MgZn5O6 (P-4m2) / rigid-ion Morse (force field) / unit cell volume (Z = 1): 140.8 Å³
alpha-CsCl (Pm-3m) / PET-OMAD-S (machine-learned potential) / cell volume (Z = 1): 67.08 Å³ / volume per atom: 33.54 Å³
Ti3Ru3C2N4 (P3m1) / DFT-HSE06 / unit cell volume: 118.4 Å³ / number of atoms in the cell: 12
C40 TaGe2 / PET-OMat-S (machine-learned potential) / unit cell volume: 148.2 Å³ / number of atoms in the cell: 9